First-principles data

- La2Ag2SnSi (P3m1): r²SCAN ρ × λ (worst axis) 285 ×10⁻¹⁶ Ω m²
- Zn4KP3 (#166), point defect C_P, site 3b at 0 0 0.5, in the growth that favours it most: r2SCAN with HSE06 band edges formation energy with the Fermi level at midgap 2.01 eV
- PdCoGe2 (#14), 2 + 2 superlattice: PBEsol mean atomic volume 14.2 A^3/atom
- PdNb2O6 (C2/c): r²SCAN electron effective mass at 18° from the normal to the bc plane 0.69 m₀, me* (18° from [001]) 1.4 m₀, me*[010] 7.2 m₀